First-principles data

CaHfZr2N4 in Imma, No. 74 / DFT (r2SCAN) / R(450 nm): 11 % / R(550 nm): 39 % / R(633 nm): 73 % / R(650 nm): 75 %
CaCo2Si in R-3m / DFT (r2SCAN) / unscreened Drude ħω_p: 4.30 eV / minimum unscreened plasma energy over polarizations: 0.68 eV / lowest plasmon energy ħω_pl: 13.71 eV / opaque-surface solar absorptance α_sol: 49 % / visible light transmission (VLT) through a 10 nm film: 34 % / width of the hyperbolic frequency range: 0.65 eV
CaCu4ZnGa2 in R-3m, No. 166 / DFT (r2SCAN) / Ca 3d PDOS at EF (states/eV/Ca atom): 0.49 / Cu 3d PDOS at EF (states/eV/Cu atom): 0.10 / Zn 3d PDOS at EF (states/eV/Zn atom): 0.009 / Ga 4s PDOS at EF (states/eV/Ga atom): 0.063 / Ga 4p PDOS at EF (states/eV/Ga atom): 0.55
film of Mg2NF(001) [I4_1/amd] on SrSe(100) [Fm-3m] / r2SCAN+rVV10 with HSE06 band edges / valence-band edge of Mg2NF above that of SrSe: 0.409 eV / conduction-band edge of Mg2NF above that of SrSe: 1.14 eV
Mg2Pt3O8 in C2/m, No. 12, O vacancy, 4i site at (0.1, 0, 0.36), in equilibrium with the host's decomposition products / r2SCAN with HSE06 band edges (remark: further charges may be stable) / defect formation energy with EF halfway between the VBM and CBM: 1.58 eV
Ba2SrAs2 in P-3m1, No. 164 / DFT (PBEsol) (remark: doubtful: the gap is so narrow that the bands may be inverted) / hole eff. mass (directional harmonic avg.): 0.263 m_e
chalcopyrite CuGaS2 in I-42d / PET-OMat, Reuss's bound at 300 K, on a structure that the potential relaxed and DFT didn't / incompressibility: 76 GPa; vs measured: bulk modulus 96 GPa (gallite, isothermal, static compression)
Li3Cr2PaSe6 in C2/m, No. 12 / DFT (r2SCAN) / Cr–Se nearest-neighbor distance: 2.66 Å / Li–Se nearest-neighbor distance: 2.68 Å / Pa–Se nearest-neighbor distance: 2.79 Å
LaGaAl2 in Cmcm, No. 63 / DFT (r2SCAN) / width of the hyperbolic frequency range: 0.00 eV / mean imaginary part of the interband dielectric function from 800 to 2500 nm: 37
Sr2OIF in Cmme, No. 67 / r2SCAN+rVV10 / electron effective mass along the a axis: 0.33 m_e / me* along c: 0.34 m_e / b-axis electron effective mass: 1.4 m_e
Ag6SbAsS6 in R3, No. 146 / hybrid DFT (HSE06) / calculated Eg: 1.8 eV
Ba2Ag7In in P-4m2, No. 115 / DFT (r2SCAN) / ΔEf: -0.2 eV atom⁻¹
ReB2-type ruthenium diboride, ε_[0001] = -1%, uniaxial / PET-OMAD-S (machine-learned potential) / lowest Γ-point phonon frequency excluding acoustic modes (imaginary reported as negative): 183.9 cm^-1
NaNpW2O8 in I-4, No. 82 / DFT (r2SCAN) / electron effective mass in the ab plane: 1.6 m_e / me* along c: 9.9 m_e
ordered ScSi0.5Ge0.5 in Amm2, No. 38, sheared by +2.25% between the [010] and [001] axes / hybrid DFT (HSE06) / lowest Γ-point phonon frequency excluding acoustic modes (imaginary reported as negative): 152.5 cm^-1
Ba12Ag6Al in Im-3, No. 204 / DFT (r2SCAN) / crystal binding energy relative to isolated atoms: 2.54 eV atom⁻¹ / ρ: 4.81 g/cc